Simulation summary

[PBEsol+DMFT at 600 K with a fixed double counting] YRh6H12 (R-3): DMFT magnetic-ion character of the band-edge states (lesser of the two edge values, 0 if there is no gap or a broad band defines it) = 0.00 %
[r²SCAN] CoNi2CuAl4 (R-3m) (remark: metallic, and in good metals electrons carry most of the heat): Pugh ratio (K/G) = 1.73, longitudinal wave velocity = 6.91 km/s, v_t = 3.95 km/s, average speed of sound = 4.39 km/s, θ_D = 571 K, theoretical minimum κ_L = 1.6 W/m·K
[r²SCAN] Cm2ZrO5 (C2/c): calculated band gap E_g = 2.6 eV
[r2SCAN with HSE06 band edges] Sr2BiScO6 (P21/c), Mg-for-Sc substitution, defect formation energy minimized over growth conditions (remark: further charges may be stable): ΔH_f (E_F = E_VBM + E_g/2) = 0.45 eV
[r2SCAN+rVV10] Ba2SrSn2Sb4 (C2/m), 121Sb Mössbauer spectrum: mean IS (vs. InSb) = -0.49 mm/s
[r²SCAN] La2Ni3As4 (P-4m2): electric field gradient V_zz at La = -0.55 ×10²¹ V/m², La-site field-gradient asymmetry parameter = 0.78, absolute value of eQV_zz/h at the lanthanum nucleus = 2.75 MHz, highest ν_NQR(La) = 0.550 MHz
[r²SCAN] (010)-oriented BaZr2F10 surface (C2/c), terminated by 2 F over BaF2: offset of occupied surface levels above the VB edge = 0.18 eV, scalar surface stress ½ Tr f (positive if tensile) = 0.3 N/m
[r2SCAN+rVV10] MnIr(110) grown on CuBr(110): shortest interfacial contact distance = 2.52 Å, dipole-induced potential shift at the interface = -0.23 eV
[GGA-PBEsol] SrNiCoSn2 (P4/nmm), +0.5% equibiaxial strain in (001): electronic density of states near the Fermi level (within about 0.2 eV) = 0.859 states/eV per atom, E(ε) − E(0) = 0.185 meV atom⁻¹, average in-plane stress (tensile positive) = 0.428 GPa
[r²SCAN] Sc2Mg3Ni2 (Cmmm): reflectivity (450 nm) = 61 %, reflectivity (550 nm) = 64 %, reflectivity (633 nm) = 64 %, reflectivity (650 nm) = 64 %
[r²SCAN] CuZn7 (Fm-3m): shear modulus of elasticity = 12 GPa, E-modulus = 36 GPa
[DD-r2SCANH] K2ZnCl4 (potassium tetrachlorozincate) (I4/mmm), cell parameters taken from Rb2ZnCl4: calculated minimum direct energy gap = 7.147 eV